Within hybrid DFT (HSE06), CsCdVBr6 (C2) is found to have a theoretical minimum direct band gap of 2.79 eV. Within hybrid DFT (HSE06), BrF5 (bromine(V) fluoride) (No. 36) is found to have a theoretical minimum direct band gap of 5.40 eV and a theoretical electronic band gap Eg with SOC included of 5.22 eV. Within hybrid DFT (HSE06), C12H18O7 (No. 2) is found to have a theoretical minimum direct band gap of 5.52 eV and a theoretical electronic band gap Eg with SOC included of 5.52 eV. Within hybrid DFT (HSE06), GaOCl (gallium oxide chloride) (No. 29) is found to have a theoretical minimum direct band gap of 4.18 eV. Within hybrid DFT (HSE06), Ba2PdTeO6 (No. 87) is found to have a theoretical minimum direct band gap of 2.51 eV. Within hybrid DFT (HSE06), Zn2SnSiN4 (No. 82) is found to have a theoretical minimum direct band gap of 2.91 eV, a crystal density of 5.89 g cm⁻³ and a decomposition energy (negative if stable) of 42 meV per atom. Within hybrid DFT (HSE06), LaEuGe2O7 (No. 5) is found to have a theoretical minimum direct band gap of 3.81 eV. Within hybrid DFT (HSE06), RbUBS4 (P21/m) is found to have a theoretical minimum direct band gap of 2.08 eV.